## LuTe2 in P4/nmm, no. 129
r2SCAN+rVV10 results
conventional cell volume (6 atoms): 166.8 Å³

## K3SbS3 in P213
r2SCAN+rVV10 results
unit cell volume (Z = 4): 826.8 Å³
volume per atom: 29.53 Å³